DFT results

We ran r2SCAN+rVV10 on α-Sb2Te3 and found that its interlayer sliding barrier is 2.81 meV/Å² and its sliding barrier ΔE_slide (larger value if there are two inequivalent gaps) is 2.81 meV/Å².
When orthorhombic ordered GeTe0.5S0.5 (Pmc2_1) is calculated with r2SCAN+D4, the interlayer sliding barrier is 5.29 meV/Å² and the sliding barrier ΔE_slide (larger value if there are two inequivalent gaps) is 5.29 meV/Å².
We ran optB86b-vdW on PtTe2 (P-3m1) and found that its interlayer sliding barrier is 11.30 meV/Å² and its sliding barrier ΔE_slide (larger value if there are two inequivalent gaps) is 11.30 meV/Å².
When FeTaTe3 (P21/m) is calculated with r2SCAN+rVV10, the interlayer sliding barrier is 4.28 meV/Å² and the sliding barrier ΔE_slide (larger value if there are two inequivalent gaps) is 4.28 meV/Å².